Calculated properties

* orthorhombic YCuAl2 (Cmcm): SevenNet-l3i5 (machine-learned potential) (remark: doubtful: it relaxed to a cell whose proportions differ from the given one's by over 8%) lowest zone-centre optic mode frequency (negative when imaginary) 91.37 cm^-1
* monoclinic Mg2CdZnO4 (Cm): r2SCAN+D3(BJ)-ATM lowest zone-centre optic mode frequency (negative when imaginary) 72.97 cm^-1, direction-averaged optical dielectric constant 3.642, orientationally averaged refractive index in the long-wavelength limit 1.908
* guanajuatite (Bi2Se3), nitrogen replacing selenium (NSe), 4c site (0.22, 0.25, 0.3), most favorable growth conditions for this defect: r2SCAN+rVV10 with HSE06 band edges formation energy at the VBM for charge state +3 2.27 eV, formation energy at the VBM for charge state +2 2.39 eV, formation energy at the VBM for charge state -1 3.66 eV
* rhombohedral GaBAs2 (R3m): AM05 lowest zone-centre optic mode frequency (negative when imaginary) 83.26 cm^-1
* Ag4Au5Zn (P4/mmm): r2SCAN meta-GGA Ag 4d orbital occupancy per atom 9.9, mean energy of the filled silver 4d states measured from the Fermi level -4.63 eV, Au 5d orbital occupancy per atom 9.8, mean energy of the filled gold 5d states measured from the Fermi level -4.54 eV, Zn 3d orbital occupancy per atom 10, mean energy of the filled zinc 3d states measured from the Fermi level -7.99 eV
* cubic CuSc5S8 (F-43m): r2SCAN meta-GGA highest longitudinal-optic (LO) polar mode frequency 406 cm^-1
* N-Nb2O5: HSE06 hybrid DFT high-frequency dielectric constant 4.51, n 2.12, refractive index anisotropy (Δn) 0.095, below-gap reflectance 0.130, electronic dipole polarizability 12.7 Å³ per formula unit; vs lab value: Nb2O5 (B, C2/c): refractive index = 2.64 (at 632.8 nm)
* monoclinic Sc4AsPTe2 (P2/m): r2SCAN meta-GGA real part of the relative permittivity at 633 nm 6.3, imaginary part of the relative permittivity at 633 nm 9.1
* L12 NbRu3 (Pm-3m), at 600 K: r2SCAN meta-GGA median phonon mean free path for heat conduction 12 nm, median vg of heat-carrying phonons 2.5 km/s, median relaxation time τ of the heat carriers 5.4 ps
* orthorhombic Hf3InP (Cmcm): GGA-PBEsol electronic density of states near the Fermi level (within about 0.2 eV) 0.681 states/eV per atom
* tetragonal Hf3Co2Pd (P4/mmm): r2SCAN meta-GGA theoretical energy gap including spin-orbit interaction 0.00 eV
* Pb2O3(100) on top of SrTa2O6(100): r2SCAN+rVV10 work of interfacial separation 0.83 J/m2, shortest distance across the interface 2.44 angstrom, interface dipole 0.19 eV
* orthorhombic Mg5In4Sn2 (Pbam): r2SCAN meta-GGA In-5s N(EF) per eV per In atom 0.11, In-5p N(EF) per eV per In atom 0.42, Sn-5s N(EF) per eV per Sn atom 0.070, Sn-5p N(EF) per eV per Sn atom 0.49
* M-fergusonite ErNbO4: r2SCAN meta-GGA gravimetric heat capacity at constant volume (298 K) 0.349 J g⁻¹ K⁻¹
* alpha-quartz SiO2 (P3221), Ga on Si's site next to interstitial Cu: r2SCAN meta-GGA E(+/0) - E_VBM 1.89 eV
* Be4Te3Se (Amm2), +3% biaxial strain in the (010) plane, other dimensions held: mBJ theoretical direct band gap 2.525 eV